Computed values

Within r2SCAN+U, cubic Ba3LaTi4O12 (Im-3m, no. 229) (remark: the magnetic order is undecided) is found to have a net moment of 0.05 μB per atom.

HfTaC2 (P4/mmm) was studied in DFT-r2SCAN, where its permittivity at 633 nm (ε1) equals 0.41 and its permittivity at 633 nm (ε2) equals 5.3.

C_{O} in Zr2Al2O7 glass (site-averaged) was studied in DFT-HSE06 (remark: this method failed its lab check; a learned potential made the glass), where its transition level above valence band (-1/-2) equals 3.46 eV, its transition level below conduction band (-1/-2) equals 1.81 eV, its transition level above valence band (+2/0) equals 3.00 eV, its transition level below conduction band (+2/0) equals 2.27 eV, its transition level above valence band (+1/-1) equals 3.35 eV and its transition level below conduction band (+1/-1) equals 1.93 eV.

monoclinic NaNdFeWO6 (P2_1, no. 4) was studied in r2SCAN+U shifted to the HSE06 gap (remark: 4f levels left out), where its calculated onset above band gap equals 0.07 eV, its onset of direct absorption at 10 per μm equals 2.88 eV, its direct absorption at 589 nm equals 0.00 per μm and its efficiency of an ideal solar cell 0.5 μm thick by direct absorption equals 10.4 %.

Within DFT (LDA), a hexagonal SrLaNi8B2(10-11) slab (P6/mmm, no. 191) (spin polarisation off) is found to have a work function of 3.64 eV.

Br_{Cl} in orthorhombic C13H11ClCuN3 (Cmc2_1, no. 36) (equilibrated with the crystal's decomposition phases) was studied in r2SCAN+rVV10 with HSE06 band edges, where its formation energy with Fermi level at valence band top (charge 0) equals 0.02 eV.

Within r2SCAN+rVV10 with HSE06 band edges, F_{Se} in cubic HgCd3Se4 (P-43m, no. 215) (under the most favorable growth conditions for the defect) is found to have a formation energy with Fermi level in mid gap of 0.78 eV.

the IrF3 (10-14)/RhF3 (10-14) heterojunction, coincidence cell 3 was studied in r2SCAN+rVV10 with HSE06 band edges, where its valence offset (film less substrate) equals 1.01 eV and its conduction offset (film less substrate) equals 1.04 eV.

monoclinic KCoMoCl6 (C2, no. 5) was studied in r2SCAN+U+rVV10, where its nearest neighbours (Co–Cl) equals 2.45 Å, its nearest neighbours (Mo–Cl) equals 2.47 Å and its nearest neighbours (K–Cl) equals 3.07 Å.

Within DFT-r2SCAN, Sr2CuSn3 (Fmmm) is found to have a nearest neighbours (Cu–Sn) of 2.51 Å and a nearest neighbours (Sr–Sn) of 3.55 Å.

Within DFT-r2SCAN, YNiRhIn (F-43m) is found to have a magnetisation of 0.094 T and a spin polarisation at Fermi level of -31 %.

Ca2Al2Se5 (Ima2) was studied in r2SCAN0, where its calculated band gap equals 2.42 eV.